Computed values

| compound | symmetry | case | theory | energy of formation for a particle size of 5 nm, from surface slabs optimised solely by an ML potential [eV atom⁻¹] |
|---|---|---|---|---|
| scheelite-type YVO4 | I41/a | - | r2SCAN, with faces that PET-OMat relaxed and DFT didn't | -3.198 |
| Zr2Tl2B | No. 164 | face: (0 0 1) | r2SCAN, with faces that PET-OMat relaxed and DFT didn't | -0.221 |
| Zr2N2Te | No. 164 | - | r2SCAN, with faces that PET-OMat relaxed and DFT didn't | -1.559 |